Compound, Symmetry, Theory, Result
BiCa8Sb5, I-4, r²SCAN+rVV10, 3d-projected local density of states at the Fermi level per eV per calcium atom 0.30; 6s-projected local density of states at the Fermi level per eV per bismuth atom 0.005; 6p-projected local density of states at the Fermi level per eV per bismuth atom 1.69; 5s-projected local density of states at the Fermi level per eV per antimony atom 0.006; 5p-projected local density of states at the Fermi level per eV per antimony atom 1.06
Mg2AgAuAs2, Pm, r2SCAN, 4d-projected local density of states at the Fermi level per eV per silver atom 0.014; 5d-projected local density of states at the Fermi level per eV per gold atom 0.017; 4s-projected local density of states at the Fermi level per eV per arsenic atom 0.009; 4p-projected local density of states at the Fermi level per eV per arsenic atom 0.080
Cu3Pt, I4/mmm, r2SCAN, 5d-projected local density of states at the Fermi level per eV per platinum atom 0.28; 3d-projected local density of states at the Fermi level per eV per copper atom 0.13
Y2PtAl6, P-3m1, r2SCAN, 4d-projected local density of states at the Fermi level per eV per yttrium atom 0.78; 5d-projected local density of states at the Fermi level per eV per platinum atom 0.30; 3p-projected local density of states at the Fermi level per eV per aluminum atom 0.25
SmTl3, Pm-3m, r2SCAN, 5d-projected local density of states at the Fermi level per eV per samarium atom 0.68; 6s-projected local density of states at the Fermi level per eV per thallium atom 0.069; 6p-projected local density of states at the Fermi level per eV per thallium atom 0.30
C20H20F6O4PS12, P-1, r²SCAN+rVV10, 2p-projected local density of states at the Fermi level per eV per carbon atom 0.093; 1s-projected local density of states at the Fermi level per eV per hydrogen atom 0.002; 3p-projected local density of states at the Fermi level per eV per phosphorus atom 0.00; 2p-projected local density of states at the Fermi level per eV per oxygen atom 0.004; 3p-projected local density of states at the Fermi level per eV per sulfur atom 0.29; 2p-projected local density of states at the Fermi level per eV per fluorine atom 0.00
CuTa2O6, P42/mnm, r2SCAN, 3d-projected local density of states at the Fermi level per eV per copper atom 0.63; 5d-projected local density of states at the Fermi level per eV per tantalum atom 0.039; 2p-projected local density of states at the Fermi level per eV per oxygen atom 0.041
ThGeS, I4/mmm, r2SCAN, 6d-projected local density of states at the Fermi level per eV per thorium atom 0.18; 5f-projected local density of states at the Fermi level per eV per thorium atom 0.16; 4s-projected local density of states at the Fermi level per eV per germanium atom 0.041; 4p-projected local density of states at the Fermi level per eV per germanium atom 0.22; 3p-projected local density of states at the Fermi level per eV per sulfur atom 0.025
InZn4Cu15, P4/mmm, r2SCAN, 3d-projected local density of states at the Fermi level per eV per copper atom 0.088; 3d-projected local density of states at the Fermi level per eV per zinc atom 0.006; 5s-projected local density of states at the Fermi level per eV per indium atom 0.083; 5p-projected local density of states at the Fermi level per eV per indium atom 0.41
Zn12Cu5Ca2, R-3m, r2SCAN, 3d-projected local density of states at the Fermi level per eV per calcium atom 0.67; 3d-projected local density of states at the Fermi level per eV per copper atom 0.072; 3d-projected local density of states at the Fermi level per eV per zinc atom 0.007
Ga2Bi5O12, C2/m, r2SCAN, 6s-projected local density of states at the Fermi level per eV per bismuth atom 0.25; 6p-projected local density of states at the Fermi level per eV per bismuth atom 0.036; 4s-projected local density of states at the Fermi level per eV per gallium atom 0.001; 4p-projected local density of states at the Fermi level per eV per gallium atom 0.006; 2p-projected local density of states at the Fermi level per eV per oxygen atom 0.39
Zn2TaTi2, I4/mmm, r2SCAN, 3d-projected local density of states at the Fermi level per eV per titanium atom 0.96; 5d-projected local density of states at the Fermi level per eV per tantalum atom 0.87; 3d-projected local density of states at the Fermi level per eV per zinc atom 0.008
IrRhW2, Pmmm, r2SCAN, 5d-projected local density of states at the Fermi level per eV per tungsten atom 0.46; 4d-projected local density of states at the Fermi level per eV per rhodium atom 0.29; 5d-projected local density of states at the Fermi level per eV per iridium atom 0.25
PdTh, Pnma, r2SCAN, 6d-projected local density of states at the Fermi level per eV per thorium atom 1.01; 5f-projected local density of states at the Fermi level per eV per thorium atom 0.25; 4d-projected local density of states at the Fermi level per eV per palladium atom 0.15
Rh4Y4Ge3, C2/c, r2SCAN, 4d-projected local density of states at the Fermi level per eV per yttrium atom 0.43; 4d-projected local density of states at the Fermi level per eV per rhodium atom 0.35; 4s-projected local density of states at the Fermi level per eV per germanium atom 0.015; 4p-projected local density of states at the Fermi level per eV per germanium atom 0.33
FeCrV2, P4/mmm, r2SCAN, 3d-projected local density of states at the Fermi level per eV per vanadium atom 0.62; 3d-projected local density of states at the Fermi level per eV per chromium atom 0.24; 3d-projected local density of states at the Fermi level per eV per iron atom 0.38